| Formula | Space group | Functional | Result |
|---|---|---|---|
| Sr5Ti2O9 | I4/mmm | r²SCAN+U | cell volume V (32 atoms) 455.4 Å³; volume per atom 14.23 Å³ |
| ilmenite-type LiTaO3 | R-3 | r²SCAN+rVV10 | unit cell volume (hexagonal axes, 30 atoms) 330.0 Å³ |
| Fe6Zn | No. 129 | r2SCAN meta-GGA | unit cell volume 168.6 Å³; number of atoms in the cell 14 |
| Ni4GeSi | Pmn21 | revTPSS | cell volume V 131.5 Å³; number of formula units Z 2 |